Simulation summary

PET-OMat (a learned potential that was trained on PBE), at its own relaxed structure and not DFT's run on LTB in No. 110 finished: formation energy from the elements = -2.43 eV atom⁻¹ [measured: formation enthalpy = -3363.9 kJ/mol]
rSCAN run on LaCdIn2Al4 in No. 123 (remark: doubtful: it includes the strain energy of another functional's geometry) finished: formation energy from the elements = -0.15 eV atom⁻¹
r²SCAN run on Mn3CoSn4 in No. 123 finished: formation energy from the elements = 0.16 eV atom⁻¹
PBEsol run on Li4Cu5 in No. 139 finished: formation energy from the elements = 0.00 eV atom⁻¹